DFT results

r²SCAN+U+rVV10 gives NH4MnPO4·H2O (Pnma) a hole density-of-states effective mass of 11 m0, a VB effective density of states at 300 K of 8.9e+20 cm^-3 and a spacing between the uppermost valence band and the next one of like spin of 0.00 eV.

r²SCAN+rVV10 predicts that BiSeI (P21/m) has a hole density-of-states effective mass of 3.8 m0, a VB effective density of states at 300 K of 1.8e+20 cm^-3 and a valence-band separation Ev1 − Ev2 of 0.16 eV.

r²SCAN+rVV10 predicts that BiIrCl6 (C2) has a hole density-of-states effective mass of 5.3 m0, a VB effective density of states at 300 K of 3e+20 cm^-3 and a valence-band separation Ev1 − Ev2 of 0.35 eV.

r²SCAN+rVV10 predicts that silicon monosulfide (Cmc21) has a hole density-of-states effective mass of 1.0 m0, a VB effective density of states at 300 K of 2.5e+19 cm^-3 and a valence-band separation Ev1 − Ev2 of 1.95 eV.

r²SCAN+rVV10 predicts that PbInBr2F (Pmmn) has a hole density-of-states effective mass of 1.3 m0, a VB effective density of states at 300 K of 3.8e+19 cm^-3 and a valence-band separation Ev1 − Ev2 of 0.00 eV.

r²SCAN+rVV10 gives C8H12N2NiO4S2 (P21) a hole density-of-states effective mass of 2.8 m0, a VB effective density of states at 300 K of 1.2e+20 cm^-3, a spacing between the uppermost valence band and the next one of like spin of 0.00 eV and an energy offset to the valence-band maximum of the other spin channel of 0.41 eV.

r²SCAN+rVV10 predicts that HoBiBr6 (C2) has a hole density-of-states effective mass of 4.7 m0, a VB effective density of states at 300 K of 2.6e+20 cm^-3 and a valence-band separation Ev1 − Ev2 of 0.19 eV.

r²SCAN+rVV10 gives aluminium oxyfluoride (Pmmn) a hole density-of-states effective mass of 3.5 m0, a VB effective density of states at 300 K of 1.6e+20 cm^-3 and a valence-band separation Ev1 − Ev2 of 1.12 eV.

r²SCAN+U+rVV10 gives NiCoCl4 (P2/m) a hole density-of-states effective mass of 5.9 m0, a VB effective density of states at 300 K of 3.6e+20 cm^-3 and a spacing between the uppermost valence band and the next one of like spin of 0.01 eV.